r2SCAN+rVV10 run on fluorite-type SrCl2 in Fm-3m (remark: without LO-TO splitting) finished: ω_max(Γ) = 189 1/cm
r2SCAN run on cubic perovskite sodium magnesium trifluoride finished: average Na Bader charge = 0.93 e, average Mg Bader charge = 1.79 e, average F Bader charge = -0.90 e
HSE06 run on Zn2GeSiN4 in P21, interstitial H finished: transition level (1+/1−) above Ev = 3.39 eV, transition level (1+/1−) below Ec = 0.77 eV
r2SCAN run on Ti₂FePtSb₂ in I-42d, No. 122, at T = 600 K finished: phonon frequency at 50% of cumulative κ_lat (grain size 100 nm) = 68 1/cm, phonon frequency at 90% of cumulative κ_lat (grain size 100 nm) = 173 1/cm
r2SCAN+U+rVV10 shifted to the HSE06 gap run on TlMoBr6 in P-1 finished: refractive index extrapolated to infinite wavelength = 2.67, clamped-ion dielectric permittivity ε(∞) = 7.14, 589 nm refractive index = 2.41, long-wavelength birefringence = 0.152, birefringence (λ = 589 nm) = 0.318, lowest photon energy with direct absorption coefficient α_dir ≥ 1 μm⁻¹ = 1.06 eV
r2SCAN run on LaRhGa₂Al₄ in P4/mmm, No. 123 finished: plasma frequency ωp = 4.70 eV, RMS Fermi velocity = 7.59 ×10⁵ m/s, bulk resistivity × electron mean free path = 17.4 ×10⁻¹⁶ Ω m², min. plasma freq. = 4.07 eV, plasma frequency along the direction where it is highest = 4.99 eV, resistivity × MFP along the best axis = 15.3 ×10⁻¹⁶ Ω m²
r2SCAN with HSE06 band edges run on dicalcium stannate in Pbam, No. 55, Nd_Ca, in the growth environment that most promotes this defect finished: midgap formation energy = -0.69 eV
HSE06 run on C₁₃H₁₀Cl₂O₃ in P-1, No. 2 finished: theoretical E_gap = 3.84 eV
HSE06 run on O-In-Ga-Zn glass (14.3 at.% In, 14.3 at.% Ga and 14.3 at.% Zn, balance O), As_Ga, average over sites (remark: this method missed its lab check; a learned potential made the glass; only 2 of 6 sites gave a value) finished: vertical transition level (+1 → 0) relative to the valence band maximum = 2.95 eV, vertical defect level below Ec, charge state +1 to 0 = -0.22 eV
r2SCAN run on TiRh₄Al₅ in P4/mmm, No. 123 finished: plasma frequency ωp = 2.98 eV, RMS Fermi velocity = 4.36 ×10⁵ m/s, bulk resistivity × electron mean free path = 26.4 ×10⁻¹⁶ Ω m², min. plasma freq. = 2.76 eV, plasma frequency along the direction where it is highest = 3.09 eV, resistivity × MFP along the best axis = 24.3 ×10⁻¹⁶ Ω m²
r2SCAN+rVV10 run on Sr₃Cu₂Sb₄ in C2/m, No. 12 finished: bulk modulus = 44 GPa
r2SCAN run on Zr3OsCu in Cmcm finished: ⟨V_Bader⟩(Zr) = 16.1 Å3, ⟨V_Bader⟩(Os) = 26.9 Å3, ⟨V_Bader⟩(Cu) = 16.8 Å3